Mg2Tl3Br7 (Cmmm); r2SCAN+rVV10; electron density-of-states effective mass: 0.47 mₑ; CB effective density of states at 300 K: 8.2e+18 cm⁻³; splitting between the lowest and second-lowest conduction bands: 0.80 eV; m_h*: 1.8 mₑ; m_h* (DOS): 5.8 mₑ; effective valence band density of states (300 K): 3.5e+20 cm⁻³